DFT results

Within TM, RuSi2Al6 in P-62m is found to have a volume of 15.4 Å³/atom. Within PBEsol, lapieite (CuNiSbS₃) ((001) biaxial strain, ε = +1%) is found to have a volume of 18.0 Å³/atom. C₁₅H₁₀F₂O in No. 2 was studied in r2SCAN+rVV10, where its volume equals 9.6 Å³/atom. Within r2SCAN, Ba2IrPt3Sn4 in P-4m2 is found to have a volume of 24.0 Å³/atom. Within HSE06+D3(BJ), ZrHf₂SSe₅ in No. 156 is found to have a volume of 23.3 Å³/atom. Within r2SCAN, K₄(H₃PO₄)(HSO₄)₂(SO₄) in No. 1 is found to have a volume of 13.3 Å³/atom. Ac₄Se₃STe₂ in No. 8 was studied in MACE-MPA-0+D3(BJ) (machine-learned potential), where its volume equals 33.0 Å³/atom. Cd₄Pd₂GaAl in No. 187 was studied in optB86b-vdW, where its volume equals 18.5 Å³/atom. Li₂SnTe₃ in No. 9 was studied in SevenNet-0 (machine-learned potential), where its volume equals 32.7 Å³/atom. Cs₂CaBrClI₂ in No. 71 was studied in PET-OMat-S (machine-learned potential), where its volume equals 44.7 Å³/atom. Au₂Tl₂I₃Br₅ in No. 1 was studied in r2SCAN+rVV10, where its volume equals 34.7 Å³/atom. Au₃TaSeTe₃ in No. 160 was studied in r2SCAN+D3(BJ), where its volume equals 29.3 Å³/atom. Within r2SCAN+D3(BJ), Ta₂WSnS₈ in No. 8 (1 GPa) is found to have a volume of 19.5 Å³/atom. Cs₃PbF₆ in No. 14 was studied in r2SCAN, where its volume equals 24.4 Å³/atom. Th3Mo2N7 in Pm was studied in r2SCAN, where its volume equals 14.5 Å³/atom. Within r2SCAN, Nb2CoIr in Pmn21 (-4.5% biaxial strain in the (010) plane) is found to have a volume of 15.5 Å³/atom. Within PBEsol, Y₂PdN₂ in No. 139 is found to have a volume of 14.7 Å³/atom. CsMgN₃O₆ in No. 146 was studied in HSE06, where its volume equals 14.1 Å³/atom. VWCN in No. 38 was studied in HISS, where its volume equals 9.3 Å³/atom. Ti₂VSiP₅ in No. 14 was studied in r2SCAN+rVV10, where its volume equals 13.7 Å³/atom. Within r2SCAN, ScTi4Zn5 in P4/mmm is found to have a volume of 16.0 Å³/atom. Ba₂SeI₂ in No. 166 was studied in r2SCAN+rVV10, where its volume equals 44.3 Å³/atom. Within r2SCAN+D3(BJ)-ATM, Na3TaSe4 in I-42m (at 3 GPa) is found to have a volume of 28.3 Å³/atom. SrAgGa₃ in No. 107 was studied in SCAN+rVV10, where its volume equals 20.8 Å³/atom. IrZnTl₂ in No. 136 was studied in r2SCAN, where its volume equals 22.3 Å³/atom. Within PBEsol, Ca₄Au₂Se in No. 11 is found to have a volume of 28.5 Å³/atom. Within HISS, Hf₈Rh₂AgAu in No. 139 is found to have a volume of 19.7 Å³/atom. In7P6Sb in R3m was studied in GFN1-xTB (tight binding), where its volume equals 27.5 Å³/atom. Zr₂S₃Te in No. 156 was studied in rVV10, where its volume equals 25.4 Å³/atom. Within r2SCAN, YNi₂Ge₂ in No. 129 is found to have a volume of 15.7 Å³/atom. Within SevenNet-0 (machine-learned potential), WTaGe₂Si₂ in No. 8 is found to have a volume of 15.2 Å³/atom. Within rev-vdW-DF2, TaF₃ in No. 71 is found to have a volume of 12.9 Å³/atom.